First-principles data

r2SCAN predicts that GeB$_{3}$ (Imma) has a bulk modulus K of 152 GPa. PET-OMAD-S (machine-learned potential) gives Zn$_{5}$S$_{3}$SeTe (Imm2) a bulk modulus K of 66 GPa.